rhombohedral HgPbO3 [R-3c, No. 167] by r2SCAN => shear modulus 50 GPa, Young's modulus 134 GPa
SrCoO3 [Cmcm] by r2SCAN+U => density 4.07 g/cm³ [experimental value: SrCoO3 (perovskite, Pm-3m): density 5.605 g/cm³ (from unit-cell volume)]
hexagonal NbGaK2O5 [P63/mmc, No. 194] by r2SCAN => density 3.94 g/cm³, cohesive energy 5.22 eV/atom
Ti5MoSb2 [I4/mcm] by r2SCAN => density 6.63 g/cm³, energy above competing phases 63 meV/atom, cohesive energy 4.65 eV/atom, states at Fermi level 0.64 per eV per atom